DFT results

When a vacant Na site in antifluorite Na2S is calculated with r2SCAN with HSE06 band edges (remark: further charges may be stable), the emission linewidth at 300 K for electron capture by the 0 charge state is 0.44 eV. We ran r2SCAN+rVV10 with HSE06 band edges on Cl on S's site in Zn2P2S6 (C2/m) (site 8j at 0.25 0.33 0.25) and found that its zero-phonon line for electron capture in charge state 0 is 1.71 eV, its relaxation energy for electron capture in charge state 0 is 0.93 eV, its mean phonon energy ħω for electron capture at q = 0 is 32 meV, its HR factor S, lower limit (e⁻ capture, charge state 0) is 29.2, its classical ΔE_b for nonradiative electron capture at charge 0 is 0.17 eV and its emission maximum assuming radiative electron capture by a center of charge 0 is 0.79 eV. When the Ca self-interstitial in Ca2B6O11 (P21/c) is calculated with r2SCAN with HSE06 band edges, the ZPL energy for hole capture by the +1 charge state is 4.88 eV, the lattice relaxation energy for hole capture by the +1 charge state is 2.04 eV, the mean energy of the phonons coupled to hole capture by a centre of charge +1 is 98 meV, the lower-bound estimate of the Huang–Rhys parameter S for hole trapping in charge state +1 is 20.8, the ΔE_b (classical, nonradiative hole capture, q = +1) is 0.99 eV and the emission peak energy for radiative hole capture in charge state +1 is 2.84 eV. When C10H16Cl6 (C2/c) is calculated with r2SCAN+rVV10, the average volume per atom is 11.1 Å^3/atom. When Ti4GaAlC2 (P-6m2) is calculated with DFT (r2SCAN), the aluminum 3p occupation number per atom is 2.4, the DOS-weighted average of E − E_F over occupied Al 3p states is -2.47 eV, the carbon 2p occupation number per atom is 3.3 and the DOS-weighted average of E − E_F over occupied C 2p states is -3.42 eV. When Mg replacing Y in BaYAgSe3 (Cmcm) (growth conditions giving the lowest defect formation energy) is calculated with r2SCAN+rVV10 with HSE06 band edges, the formation energy for E_F in the middle of the band gap is 0.09 eV. When WCrMn2Fe2Al2 (P-4m2) is calculated with DFT (r2SCAN), the compression modulus is 123 GPa. We ran hybrid DFT (HSE06) on Fd-3m Si(110) on I-42d CuAlS2(110), fit 2 (remark: not checked against measurements) and found that its valence band offset (Si relative to CuAlS2) is 1.31 eV and its conduction band offset (Si relative to CuAlS2) is -0.69 eV. When n-type conduction in SrTe2F10 (C2/c) is calculated with HSE06 + SOC, the S (300 K, doping 1e+18 cm⁻³) is -589 uV/K, the S (300 K, doping 1e+19 cm⁻³) is -391 uV/K, the S (300 K, doping 1e+20 cm⁻³) is -200 uV/K and the S (300 K, doping 1e+21 cm⁻³) is -44 uV/K. We ran PBEsol+DMFT at 600 K with a fixed double counting on ScFeGe (P-62m) and found that its smaller of the magnetic-ion shares of the valence and conduction band edge states in DMFT, taken as 0 when no gap exists or a wide band sets it is 0.00 %. When F substituting for O (site 3 of 6) in ZnIn2VO6 (P1) (1 in 18) is calculated with DFT-PBEsol, the ΔE_sub is -0.34 eV. When MnPdTeO6 (P-31c) is calculated with r2SCAN+U, the 1D u_rms(Mn) at 298 K is 0.079 Å, the 1D u_rms(Pd) at 298 K is 0.057 Å, the 1D u_rms(Te) at 298 K is 0.058 Å and the 1D u_rms(O) at 298 K is 0.077 Å. We ran DFT (r2SCAN) on LaRhTl (P-62m) and found that its intraband plasma frequency is 3.20 eV, its RMS Fermi velocity is 3.48 ×10⁵ m/s, its resistivity–mean free path product (ρλ) is 18.1 ×10⁻¹⁶ Ω m², its ħω_p,min is 2.78 eV, its maximum Drude plasma frequency is 3.92 eV and its product of bulk resistivity and mean free path (ρ_0λ) along the optimal axis is 12.6 ×10⁻¹⁶ Ω m². We ran r2SCAN+rVV10 on AgAuTe2S2 (P2/c) and found that its intraband plasma frequency is 0.62 eV, its RMS Fermi velocity is 3.06 ×10⁵ m/s, its resistivity–mean free path product (ρλ) is 401 ×10⁻¹⁶ Ω m², its ħω_p,min is 0.52 eV, its maximum Drude plasma frequency is 0.73 eV and its product of bulk resistivity and mean free path (ρ_0λ) along the optimal axis is 318 ×10⁻¹⁶ Ω m². When TiFeCoGa (F-43m) is calculated with DFT (r2SCAN), the titanium 3d occupation number per atom is 2.9, the occupied Ti 3d band centre relative to the VBM is -2.63 eV, the iron 3d occupation number per atom is 7.0, the occupied Fe 3d band centre relative to the VBM is -1.80 eV, the cobalt 3d occupation number per atom is 7.9 and the occupied Co 3d band centre relative to the VBM is -2.28 eV. When Ca2PbSe3 (P-3m1) is calculated with DSH, the calculated direct gap E_g,dir is 2.606 eV.